{"formula": "Co5Pd", "sg": "P-62m", "case": "double counting: fixed, kelvin: 600", "xc": "PBEsol+DMFT at 600 K with a fixed double counting", "magnetic-ion contribution to the states at the poorer edge of the DMFT gap (0 if there is no gap or a wide band sets it) [%]": 0.0, "DMFT lasting moment m averaged over the Co sites [μB]": 0.9}
{"formula": "LaRh2Si2", "sg": "I4/mmm", "case": "using the LaCu2Si2 cell parameters", "xc": "r2SCAN", "N(E) within ~0.2 eV of E_F [states/eV per atom]": 0.555, "unscreened plasma energy averaged over polarisation directions [eV]": 4.076, "free-carrier plasma energy in the ab plane [eV]": 3.690, "Drude plasma energy ħω_p along the c axis [eV]": 4.753, "(ρλ)_avg over directions [10⁻¹⁶ Ω m²]": 13.60, "basal-plane resistivity scaling figure of merit (ρ_0λ) [10⁻¹⁶ Ω m²]": 14.82}
{"formula": "In6SbAs2P3", "sg": "P31m", "case": "+1% biaxial strain in the (0001) plane", "xc": "PBEsol0", "computed E_gap [eV]": 0.42}
{"formula": "tetragonal perovskite PbTiO3", "case": "+1% (001) biaxial strain", "xc": "GW (G0W0 from LDA)", "computed minimum direct energy gap [eV]": 4.526}